| Formula | Symmetry | Case | Functional | Remark | Result |
|---|---|---|---|---|---|
| SiSe | Fm-3m | - | r2SCAN+rVV10 | - | theoretical density 4.46 g/cm3; E_compound − E_competing phases 500 meV per atom; cohesive energy 3.64 eV/atom; N(EF) 0.05 per eV per atom |
| RhSn2 | Fm-3m, #225 | under biaxial strain of -2% in the (001) plane | WC | - | average DOS within approximately ±0.2 eV of the Fermi level 0.379 states/eV per atom; Fermi velocity averaged over the Fermi surface 8.257 10⁵ m/s; strain energy Es 7.986 meV per atom; mean in-plane stress σ∥ (positive = tensile) -3.095 GPa |
| TiSnAs | P4/nmm, #129 | - | DFT (r2SCAN) | - | optical reflectivity R at 450 nm 52 %; optical reflectivity R at 550 nm 50 %; optical reflectivity R at 633 nm 49 %; optical reflectivity R at 650 nm 49 % |
| film of Cu3Au(111) on BaWO4(101) (scheelite type) | - | - | r2SCAN+rVV10 | this method failed a lab check: a work of adhesion's change between two substrates | W_sep 0.49 J m-2; work of adhesion (capped at twice the metal surface energy) 0.49 J m-2; Young–Dupré contact angle 134 degrees |